Calculated properties

Formula  Symmetry  Method  Net moment without the 4f moments of Tb [μB per formula unit]  Magnetisation without the 4f moments of Tb [T]
GdTbP₂O₈  I4̄m2  r²SCAN  7  0.56